[r2SCAN] PtSi64 in R-3m, rhombohedral: mean Bader effective charge QB of Pt = -1.42 e, mean Bader effective charge QB of Si = 0.02 e
[r2SCAN] K2Sn2Ge2O7 in P-3m1: mean Bader effective charge QB of K = 0.87 e, mean Bader effective charge QB of Sn = 1.33 e, mean Bader effective charge QB of Ge = 2.48 e, mean Bader effective charge QB of O = -1.34 e
[r2SCAN] Sc2PtP in Amm2, orthorhombic: mean Bader effective charge QB of Sc = 1.67 e, mean Bader effective charge QB of Pt = -1.82 e, mean Bader effective charge QB of P = -1.52 e
[r2SCAN+rVV10] SnSb in I4mm, tetragonal: mean Bader effective charge QB of Sn = 0.35 e, mean Bader effective charge QB of Sb = -0.35 e
[r2SCAN+rVV10] Ba2BiTe4 in C2/m, monoclinic: mean Bader effective charge QB of Ba = 1.39 e, mean Bader effective charge QB of Bi = 0.67 e, mean Bader effective charge QB of Te = -0.86 e
[r2SCAN+rVV10] Cs4AuHCl2 in P2/m: mean Bader effective charge QB of Cs = 0.81 e, mean Bader effective charge QB of Au = -0.78 e, mean Bader effective charge QB of H = -0.78 e, mean Bader effective charge QB of Cl = -0.85 e
[r2SCAN] Li5BrO6 in C2/m, monoclinic: mean Bader effective charge QB of Li = 0.90 e, mean Bader effective charge QB of Br = 2.58 e, mean Bader effective charge QB of O = -1.18 e
[r2SCAN] Sr2BiAlO6 in Fm-3m, cubic: mean Bader effective charge QB of Sr = 1.63 e, mean Bader effective charge QB of Bi = 2.68 e, mean Bader effective charge QB of Al = 2.60 e, mean Bader effective charge QB of O = -1.43 e
[r2SCAN] PbOsF6 in P-1, triclinic: mean Bader effective charge QB of Pb = 1.68 e, mean Bader effective charge QB of Os = 2.36 e, mean Bader effective charge QB of F = -0.67 e
[r2SCAN+rVV10] Rb3ScSb2 in Ibam: mean Bader effective charge QB of Rb = 0.73 e, mean Bader effective charge QB of Sc = 1.55 e, mean Bader effective charge QB of Sb = -1.87 e
[r2SCAN] Sc3SiN in Cmcm, orthorhombic: mean Bader effective charge QB of Sc = 1.40 e, mean Bader effective charge QB of Si = -2.18 e, mean Bader effective charge QB of N = -2.03 e
[r2SCAN] Cu7Ag in Cmmm: mean Bader effective charge QB of Cu = 0.02 e, mean Bader effective charge QB of Ag = -0.13 e
[r2SCAN] SrAg2P4O12 in P4/nbm, tetragonal: mean Bader effective charge QB of Ag = 0.76 e, mean Bader effective charge QB of Sr = 1.73 e, mean Bader effective charge QB of P = 3.86 e, mean Bader effective charge QB of O = -1.56 e
[r2SCAN+rVV10] C14H14N4O7 in P21: mean Bader effective charge QB of C = 0.41 e, mean Bader effective charge QB of H = 0.12 e, mean Bader effective charge QB of O = -0.81 e, mean Bader effective charge QB of N = -0.44 e
[r2SCAN] Sc2Mg2Ag in I4/mmm, tetragonal: mean Bader effective charge QB of Sc = 1.26 e, mean Bader effective charge QB of Mg = -0.34 e, mean Bader effective charge QB of Ag = -1.85 e
[r2SCAN+rVV10] LiAg2IBr6 in P1, triclinic: mean Bader effective charge QB of Li = 0.91 e, mean Bader effective charge QB of Ag = 0.54 e, mean Bader effective charge QB of I = 0.74 e, mean Bader effective charge QB of Br = -0.45 e
[r2SCAN] LaPd2Ag in R-3m, rhombohedral: mean Bader effective charge QB of La = 1.61 e, mean Bader effective charge QB of Pd = -0.68 e, mean Bader effective charge QB of Ag = -0.25 e
[r2SCAN] GdNiGe2 in Cmcm, orthorhombic: mean Bader effective charge QB of Gd = 1.58 e, mean Bader effective charge QB of Ni = -0.55 e, mean Bader effective charge QB of Ge = -0.52 e
[r2SCAN] La2ZnAl2 in C2/m, monoclinic: mean Bader effective charge QB of La = 1.18 e, mean Bader effective charge QB of Zn = -1.08 e, mean Bader effective charge QB of Al = -0.65 e
[r2SCAN] CuTi2O2(PO4)2 in P21/c: mean Bader effective charge QB of Cu = 1.31 e, mean Bader effective charge QB of Ti = 2.38 e, mean Bader effective charge QB of P = 3.91 e, mean Bader effective charge QB of O = -1.39 e
[r2SCAN] HfRhPt in P63/mmc: mean Bader effective charge QB of Hf = 1.85 e, mean Bader effective charge QB of Rh = -0.88 e, mean Bader effective charge QB of Pt = -0.96 e
[r2SCAN] UCo3 in R-3m, rhombohedral: mean Bader effective charge QB of U = 1.07 e, mean Bader effective charge QB of Co = -0.36 e
[r2SCAN+rVV10] Cs4PaNp3S12 in Im-3m: mean Bader effective charge QB of Cs = 0.81 e, mean Bader effective charge QB of Pa = 2.32 e, mean Bader effective charge QB of Np = 2.03 e, mean Bader effective charge QB of S = -0.97 e
[r2SCAN+U] KPb2PuBr8 in P2/m, monoclinic: mean Bader effective charge QB of K = 0.85 e, mean Bader effective charge QB of Pb = 1.24 e, mean Bader effective charge QB of Pu = 1.96 e, mean Bader effective charge QB of Br = -0.66 e